Simulation summary

We ran DFT-r2SCAN on monoclinic ThCN in C2/m and found that its cell volume (Z = 4) is 203.5 Å³.
When L12 Ni$_3$Mn is calculated with PET-OMat-S (machine-learned potential), the cell volume is 44.99 Å³ and the number of formula units Z is 1.
We ran DFT-HSE06 on rhombohedral Al$_7$GaN$_4$P$_4$ in R3m and found that its cell volume (hexagonal axes) is 721.3 Å³ and its number of formula units Z is 3.
We ran r2SCAN+rVV10 on orthorhombic VTlO$_3$ in Pbcm and found that its cell volume (Z = 4) is 322.4 Å³ and its volume per atom is 16.12 Å³.